* Pb2NbO2(SeO3)2Cl in P21: BEEF-vdW lattice parameter a 8.905 Å, b-axis lattice constant 5.524 Å, c lattice constant 11.048 Å, crystallographic angle β 112.69 °
* hafnium mononitride in No. 189, -1.5% (0001) biaxial strain: r2SCAN meta-GGA lattice parameter a 5.298 Å, c lattice constant 3.047 Å, crystal density 12.95 g/cm³, mean nearest-neighbor separation 2.179 Å, shortest center-to-vertex distance in the Hf coordination polyhedron 2.163 Å, distance from hafnium to the furthest atom in its first coordination sphere 2.213 Å; vs observed: unstrained HfN (cubic, Fm-3m): density = 13.9 g/cm³
* WFe2Ni in No. 123, +1.6% (001) biaxial strain: DFT (PBEsol) lattice parameter a 3.667 Å, c lattice constant 3.442 Å, crystal density 12.71 g/cm³, mean nearest-neighbor separation 2.515 Å, shortest center-to-vertex distance in the Fe coordination polyhedron 2.515 Å, distance from iron to the furthest atom in its first coordination sphere 2.593 Å
* Ga2AlP2Sb in Fmmm: r2SCAN meta-GGA lattice parameter a 5.382 Å, b-axis lattice constant 5.384 Å, c lattice constant 15.82 Å, crystal density 5.074 g/cm³, mean nearest-neighbor separation 2.528 Å, mean Sb–neighbor distance (6 nearest neighbors) 2.739 Å
* BeCd2SeTe2 in No. 119: r2SCAN meta-GGA lattice parameter a 4.273 Å, c lattice constant 18.82 Å
* RbScGeBr6 in No. 149: r2SCAN meta-GGA lattice parameter a 7.079 Å, c lattice constant 7.603 Å, crystal density 3.435 g/cm³, mean nearest-neighbor separation 2.763 Å
* ordered Mg0.5Zn0.25Cd0.25Te in No. 6, -2.4% (001) biaxial strain: r2SCAN meta-GGA lattice parameter a 7.241 Å, b-axis lattice constant 4.403 Å, c lattice constant 8.027 Å, crystal density 4.781 g/cm³, mean nearest-neighbor separation 2.708 Å, shortest center-to-vertex distance in the Cd coordination polyhedron 2.798 Å
* Hf3SSe4Te in No. 156, uniaxial [11-20] strain of -0.5%: r²SCAN+D3(BJ) lattice parameter a 3.759 Å, c lattice constant 18.82 Å, crystal density 7.313 g/cm³, mean nearest-neighbor separation 2.659 Å, shortest center-to-vertex distance in the Te coordination polyhedron 2.865 Å, distance from tellurium to the furthest atom in its first coordination sphere 2.870 Å